Computed values

| formula | space group | theory | result |
|---|---|---|---|
| ZnAl2Ba12 | I4/m, no. 87 | PBEsol | volume of the unit cell 1413 Å³; number of atoms in the cell 30 |
| Ga3La5Ba | P-1, no. 2 | r²SCAN | volume of the unit cell (Z = 8) 2442 Å³ |
| RuLaSi | P4/nmm, no. 129 | PBE | volume of the unit cell 131.1 Å³; number of formula units Z 2 |
| Cu3S8 | R-3, no. 148 | PBEsol | volume of the unit cell (hexagonal axes) 544.5 Å³; number of formula units Z 3 |